First-principles data

According to DFT-r2SCAN, SrSc$_{4}$Pd$_{5}$ in P4/mmm, #123 has a plasma frequency of 4.80 eV, a rms Fermi velocity of 5.57 ×10⁵ m/s, a resistivity times mean free path of 12.6 ×10⁻¹⁶ Ω m², a lowest plasma frequency of 2.67 eV, a highest plasma frequency of 5.57 eV and a resistivity times mean free path along best axis of 9.68 ×10⁻¹⁶ Ω m².